Calculated properties

According to r2SCAN, Zr2CrAg (P4mm) has a unit cell volume of 152.3 Å³, a number of atoms in the cell of 8 and a volume per atom of 19.04 Å³.